| Crystal | Space group | Theory | Result |
|---|---|---|---|
| Sr2La2Cr3MoO12 | C2/m, monoclinic | r2SCAN meta-GGA | unit cell volume (40 atoms) 474.0 Å³; volume per atom 11.85 Å³ |
| CsCuAl2S4 | Ima2, orthorhombic | r2SCAN meta-GGA | cell volume V 905.9 Å³; number of formula units Z 4 |
| covellite CuS | P63/mmc, hexagonal | optB86b-vdW | unit cell volume (12 atoms) 203.0 Å³ |
| Nd2NiO4 | Cmce | r²SCAN+U | unit cell volume (Z = 4) 367.1 Å³ |
| Rb2PtC2 | P-3m1, trigonal | PET-OMat-S (machine-learned potential) | unit-cell volume 135.6 Å³; number of formula units Z 1 |
| Al2PSb | R3m | DFT (PBE) | conventional cell volume (hexagonal axes) 302.6 Å³; number of formula units Z 3 |
| NiP4F12 | I-43m, cubic | r²SCAN+rVV10 | volume of the conventional unit cell 588.2 Å³; number of atoms in the cell 34; volume per atom 17.30 Å³ |
| Ir6Pb5Ge | R32, rhombohedral | r2SCAN meta-GGA | unit cell volume (hexagonal axes, 36 atoms) 728.1 Å³ |